DFT results

## Rb2SrSn2Se4 in C2/m
PET-MAD-S 1.6 (machine-learned potential) results
volume of the unit cell (18 atoms): 600.8 Å³

## K<sub>2</sub>PbClF<sub>6</sub> in Fm-3m
DFT (PBEsol) results
cell volume (40 atoms): 837.7 Å³

## PtSe<sub>2</sub> in P-3m1
BLYP results
remark: it relaxed far from the starting structure
unit-cell volume: 137.9 Å³
number of atoms in the cell: 3

## CuCrO2 in Cmcm
r2SCAN meta-GGA results
unit cell volume: 173.2 Å³
number of atoms in the cell: 16

## SrCa2F6 in P-31m
DFT-LDA results
unit-cell volume (Z = 1): 141.4 Å³
volume per atom: 15.71 Å³

## NbMo<sub>3</sub>Ir<sub>6</sub>Co<sub>6</sub> in Imm2
PET-OMat-S (machine-learned potential) results
volume of the unit cell: 430.4 Å³
number of atoms in the cell: 32

## Cd<sub>2</sub>HgF<sub>6</sub> in P-3m1
SevenNet-l3i5 (machine-learned potential) results
unit cell volume (9 atoms): 128.1 Å³

## CaPdSn<sub>2</sub> in Cmcm
r2SCAN meta-GGA results
conventional cell volume: 371.8 Å³
number of formula units Z: 4

## Pb2SnMgS4 in P-1
DFT (PBEsol) results
unit-cell volume: 185.6 Å³
number of atoms in the cell: 8

## KPtO<sub>6</sub>I in P312
DFT (PBEsol) results
unit-cell volume: 140.2 Å³
number of atoms in the cell: 9

## Cs4CuAg3O4 in Fmm2
DFT (PBEsol) results
unit cell volume (Z = 4): 1228 Å³

## Sc2Te in Pnma
r2SCAN meta-GGA results
volume of the conventional unit cell (36 atoms): 853.6 Å³

## K<sub>2</sub>GeBr<sub>6</sub> in I4/m
r2SCAN+rVV10 results
volume of the unit cell (18 atoms): 537.5 Å³

## TbTiTaN<sub>4</sub> in P4/nmm
r2SCAN meta-GGA results
conventional cell volume (Z = 2): 172.1 Å³
volume per atom: 12.29 Å³

## hexagonal Pd<sub>2</sub>Si
vdW-DF3-opt2 results
cell volume: 127.7 Å³
number of formula units Z: 3

## PI<sub>3</sub> in R-3
rev-vdW-DF2 results
unit cell volume (hexagonal axes, Z = 6): 883.2 Å³
volume per atom: 36.80 Å³

## Au<sub>2</sub>CdSnTe<sub>4</sub> in I-42m
r2SCAN meta-GGA results
volume of the unit cell (Z = 2): 532.5 Å³

## AuSbAs in P3m1
optB86b-vdW results
unit-cell volume: 66.57 Å³
number of atoms in the cell: 3

## Li<sub>2</sub>Ba<sub>3</sub>TaO<sub>6</sub> in P-3m1
r2SCAN meta-GGA results
unit cell volume (12 atoms): 205.8 Å³

## Al<sub>8</sub>Sb<sub>5</sub>As<sub>3</sub> in R3
r2SCAN+D4 results
conventional cell volume (hexagonal axes): 1174 Å³
number of formula units Z: 3
volume per atom: 24.45 Å³

## ThHgPb in P4/nmm
DFT (PBEsol) results
volume of the unit cell: 167.9 Å³
number of atoms in the cell: 6
volume per atom: 27.99 Å³

## ScBi<sub>3</sub>Sb<sub>2</sub>Te<sub>9</sub> in P3m1
HSE06+D3 results
unit cell volume (15 atoms): 495.3 Å³

## La<sub>12</sub>Cu<sub>5</sub>Ga in Immm
r2SCAN meta-GGA results
unit cell volume: 1055 Å³
number of atoms in the cell: 36

## Pr<sub>2</sub>IBrCl<sub>4</sub> in Pm
r2SCAN+rVV10 results
unit cell volume: 225.8 Å³
number of formula units Z: 1
volume per atom: 28.22 Å³

## VW2Ir3 in Pmmm
r2SCAN meta-GGA results
volume of the unit cell: 87.00 Å³
number of atoms in the cell: 6

## PtAu5 in P-62m
MACE-MPA-0 (machine-learned potential) results
unit cell volume (Z = 1): 105.8 Å³

## MgGeZn<sub>2</sub>SO<sub>3</sub> in Pmm2
MACE-MPA-0 (machine-learned potential) results
unit cell volume: 137.8 Å³
number of formula units Z: 1
volume per atom: 17.23 Å³

## YMn6Si4Ge2 in P6/mmm, #191
MACE-MPA-0 (machine-learned potential) results
unit cell volume: 179.1 Å³
number of formula units Z: 1
volume per atom: 13.77 Å³

## Ta<sub>2</sub>NbO<sub>6</sub> in P4<sub>2</sub>/mnm
r2SCAN meta-GGA results
unit cell volume (Z = 2): 213.3 Å³
volume per atom: 11.85 Å³

## Be<sub>2</sub>B<sub>3</sub>N<sub>7</sub> in P-62m
r2SCAN+rVV10 results
conventional cell volume (Z = 1): 106.8 Å³

## Au2SnBi in Pmmn
DFT (PBEsol) results
conventional cell volume: 190.0 Å³
number of atoms in the cell: 8
volume per atom: 23.75 Å³

## CaNi2Ge in Pmmn
r2SCAN meta-GGA results
cell volume V: 139.7 Å³
number of atoms in the cell: 8